First-principles data

InGaS2 (space group P-6m2) / PBE+D3(BJ) / volume of the unit cell (8 atoms): 189.2 Å³
Tl5TiF9 (space group Pmc21) / r²SCAN / unit cell volume (30 atoms): 575.1 Å³